Crystal & Space group & System & Theory & Result \\
\hline
AgFPbSe & P4/nmm & (001) in-plane biaxial strain of +2% & DFT-HSE06 & cell length a 4.229 Å; cell parameter along the c axis 9.250 Å; crystallographic density D_x 8.290 g/cm3; average nearest-neighbor distance 2.674 Å; shortest F–neighbor distance in the first coordination shell 2.568 Å; first-shell F bond distance (max.) 2.568 Å \\
HgMgTe2(10-14) surface & R3m & top layer half a layer of MgHg, then 2 Te, from the bulk band edges & r2SCAN+rVV10 & E_vac − E_VBM 5.73 eV \\
Zn2Sn2As3P & C2 & - & r2SCAN+rVV10 and r2SCAN & square of the largest thickness-shear coupling factor k 0.0 %; maximum e_31,f 0.08 C/m²; maximum piezoelectric energy-harvesting figure of merit (FOM) 0 GPa \\
yellow ClIn & - & - & HSEsol & computed E_g (direct) 2.57 eV \\